InCuBaSe₃ (space group Cmcm, orthorhombic) by r2SCAN+rVV10 => mean Ba on-site force constant 61 N/m, mean Cu on-site force constant 54 N/m, mean In on-site force constant 84 N/m, mean Se on-site force constant 84 N/m
Au₃Pd₄Y (space group Pmma, orthorhombic) by DFT (r2SCAN) => modulus of elasticity in shear 39.4 GPa, modulus of elasticity in tension 109 GPa, negative ratio of transverse to axial strain 0.38, density 13.4 g/cm3, bulk modulus under hydrostatic loading 145 GPa, universal anisotropic index 0.48
Pb₄Ag (space group Ccce, orthorhombic) by Meep, on r2SCAN => extinction ratio of the wire-grid polarizer at 193 nm 3.3 dB, transmittance of the wire-grid polarizer at 193 nm 23 %
Li6Mg3Zn (space group P21/m) by DFT (r2SCAN) => enthalpy of formation -0.1 eV/atom
Ca2HgZnS4 (space group R3m) by DFT (PBEsol) (remark: doubtful) => one-third of the trace of the high-frequency dielectric tensor 5.661, isotropically averaged refractive index n(λ → ∞) 2.379
Co3InN (space group Pm-3m) by hybrid DFT (HSE06) (remark: without LO-TO splitting) => highest-frequency Γ mode without LO–TO splitting 581 1/cm
C₂₆H₂₈CoN₄O₁₂ (space group P1̄, triclinic) by r2SCAN+rVV10 shifted to the HSE06 gap => principal refractive index at 589 nm (46° from b) 1.55, n (λ = 589 nm, E at 32° to a) 1.71, 589 nm refractive index for polarization 17° off the c-axis 1.79
RaCo₂(PO₄)₂·H₂O (space group C2, monoclinic) by hybrid DFT (HSE06) => theoretical minimum vertical gap between the valence and conduction bands 4.99 eV, theoretical band gap with SOC 4.96 eV
potassium heptafluoroniobate (K₂NbF₇) (space group P2₁/c, monoclinic) by DFT (r2SCAN) => electronic band gap at the r2SCAN level without SOC 5.44 eV
GaBaF₅ (space group P2₁2₁2₁, orthorhombic) by GW (G₀W₀@HSE06) => theoretical electronic band gap 11.3 eV
Mn₃AgO₈ (space group C2/m, monoclinic), evaluated at temperature T = 600 K by r2SCAN+U => phonon thermal conductivity (κph) 2.3 W/m-K, lattice contribution to thermal conductivity in the isotopically pure limit 2.3 W/m-K, lattice thermal conductivity at a grain size of 100 nm 2.0 W/m-K, thermal diffusivity of the lattice 0.74 mm²/s, volumetric heat capacity at constant volume 3.06 MJ/(m³ K), heat-capacity-weighted anharmonic linewidth-to-frequency ratio in percent 6.5
MoNb₃Ta₄ (space group P4/mmm, tetragonal) by DFT (r2SCAN) => real part of the relative permittivity at 633 nm -3.1, Im(ε) at 633 nm 14
Ir₆Zr₅Mg (space group Immm, orthorhombic) by DFT (r2SCAN) => absorptive part of the interband relative permittivity at 3 eV 16, absorptive part of the interband relative permittivity at 5 eV 14
Sr2Rh3AgSb4 (space group P-4m2) by DFT (r2SCAN) => avg. Bader charge (Sr) 1.42 e, avg. Bader charge (Rh) -0.79 e, avg. Bader charge (Ag) -0.24 e, avg. Bader charge (Sb) -0.06 e
perovskite lanthanum rhodate by RPBE => lattice parameter a 5.899 Å, lattice constant b 7.993 Å, c 5.566 Å; vs expt.: a = 3.94 Å (perovskite type, on the paper's own axes)
sodium selenite (Na₂SeO₃) (space group P2₁/c, monoclinic) by DFT (r2SCAN) => electron DOS mass mde 1.8 m_e, effective density of states in the conduction band at 300 K 6.1e+19 per cm³, energy separation to the next conduction band 0.00 eV, effective mass (holes) 3.0 m_e, mh* (DOS) 4.1 m_e, 300 K effective density of valence-band states NV 2.1e+20 per cm³